Simulation summary

* La6Ru2Ga (C2/m): r²SCAN Ga quadrupolar coupling magnitude 12.3 MHz, highest-frequency Ga NQR line 6.18 MHz
* Ni₃ZnGa₂ (P4/mmm): r²SCAN Ga quadrupolar coupling magnitude 1.67 MHz, highest-frequency Ga NQR line 0.835 MHz